First-principles data

tetragonal ZrNi2Si2 (space group I4/mmm) by DFT (r2SCAN) => energy below which phonons contribute half of the electrical resistivity at 77 K 18 meV